Simulation summary

| crystal | space group | theory | remark | result |
|---|---|---|---|---|
| Ge$_3$Se$_2$S | C2/m | r2SCAN + SOC | The undoped crystal's own electrons and holes change the coefficient by 10 μV/K or more up to 10¹⁸ per cm³ at 300 K, up to 10¹⁹ at 600 K and up to 10¹⁹ at 900 K, and the second set's often at heavier doping and lower temperature too. Those values hang on the overlap, and on giving electrons and holes the same relaxation time. r2SCAN can close a real gap. HSE06 gives these bands a gap of 0.15 eV | smallest eigenvalue of the σ/τ tensor at zero doping and 300 K 0.80 ×10¹⁸ per Ω m s; smallest eigenvalue of the σ/τ tensor at zero doping and 600 K 2.9 ×10¹⁸ per Ω m s; smallest eigenvalue of the σ/τ tensor at zero doping and 900 K 6.5 ×10¹⁸ per Ω m s |
| Pd$_2$Sb | Cmc2$_1$ | r2SCAN + SOC | The undoped crystal's own electrons and holes change the coefficient by 10 μV/K or more up to 10²¹ per cm³ at 300 K, up to 10²¹ at 600 K and up to 10²¹ at 900 K, and the second set's often at heavier doping and lower temperature too. Those values, of which some even have their sign reversed, hang on the overlap, and on giving electrons and holes the same relaxation time. HSE06 gives these bands no gap | undoped conductivity σ along lattice vector c divided by scattering time τ at 300 K 160 ×10¹⁸ per Ω m s; undoped conductivity σ along lattice vector c divided by scattering time τ at 600 K 170 ×10¹⁸ per Ω m s; undoped conductivity σ along lattice vector c divided by scattering time τ at 900 K 170 ×10¹⁸ per Ω m s |
| BaMg3Sn2 | C2/m | r2SCAN + SOC | The undoped crystal's own electrons and holes change the coefficient by 10 μV/K or more up to 10²¹ per cm³ at 300 K, up to 10²¹ at 600 K and up to 10²¹ at 900 K, and the second set's often at heavier doping and lower temperature too. Those values hang on the overlap, and on giving electrons and holes the same relaxation time. r2SCAN can close a real gap. HSE06 gives these bands no gap | relaxation-time-normalized electrical conductivity of the undoped crystal at 300 K 74 ×10¹⁸ per Ω m s; relaxation-time-normalized electrical conductivity of the undoped crystal at 600 K 77 ×10¹⁸ per Ω m s; relaxation-time-normalized electrical conductivity of the undoped crystal at 900 K 81 ×10¹⁸ per Ω m s |
| InAlSb2 | R3m | HSE06 + SOC | - | relaxation-time-normalized electrical conductivity of the undoped crystal at 600 K 0.00035 ×10¹⁸ per Ω m s; relaxation-time-normalized electrical conductivity of the undoped crystal at 900 K 0.016 ×10¹⁸ per Ω m s |
| Ba$_5$Hf$_4$S$_{13}$ | I4/mmm | r2SCAN + SOC | The undoped crystal's own electrons and holes change the coefficient by 10 μV/K or more up to 10¹⁹ per cm³ at 900 K, and the second set's often at heavier doping and lower temperature too. Those values hang on the gap, and on giving electrons and holes the same relaxation time. r2SCAN usually makes a gap too narrow. HSE06 gives these bands a gap of 1.37 eV | relaxation-time-normalized electrical conductivity of the undoped crystal at 600 K 0.0018 ×10¹⁸ per Ω m s; relaxation-time-normalized electrical conductivity of the undoped crystal at 900 K 0.056 ×10¹⁸ per Ω m s |
| 1T-HfS$_2$ | P-3m1 | HSE06 + SOC | - | σ$_a$/τ (undoped, 900 K) 0.00024 ×10¹⁸ per Ω m s; undoped conductivity σ along lattice vector c divided by scattering time τ at 900 K 0.00020 ×10¹⁸ per Ω m s |
| BaPd$_2$S$_4$ | P2$_1$/m | r2SCAN + SOC | The undoped crystal's own electrons and holes change the coefficient by 10 μV/K or more up to 10¹⁸ per cm³ at 900 K, and the second set's often at heavier doping and lower temperature too. Those values hang on the gap, and on giving electrons and holes the same relaxation time. r2SCAN usually makes a gap too narrow. HSE06 gives these bands a gap of 1.78 eV | relaxation-time-normalized electrical conductivity of the undoped crystal at 600 K 0.00032 ×10¹⁸ per Ω m s; relaxation-time-normalized electrical conductivity of the undoped crystal at 900 K 0.017 ×10¹⁸ per Ω m s |
| Ta$_2$NiRuSn$_2$ | I-42d | r2SCAN + SOC | The undoped crystal's own electrons and holes change the coefficient by 10 μV/K or more up to 10¹⁹ per cm³ at 600 K and up to 10²⁰ at 900 K, and the second set's often at heavier doping and lower temperature too. Those values, of which some even have their sign reversed, hang on the gap, and on giving electrons and holes the same relaxation time. HSE06 gives these bands a gap of 0.64 eV | relaxation-time-normalized electrical conductivity of the undoped crystal at 300 K 0.00046 ×10¹⁸ per Ω m s; relaxation-time-normalized electrical conductivity of the undoped crystal at 600 K 0.074 ×10¹⁸ per Ω m s; relaxation-time-normalized electrical conductivity of the undoped crystal at 900 K 0.57 ×10¹⁸ per Ω m s |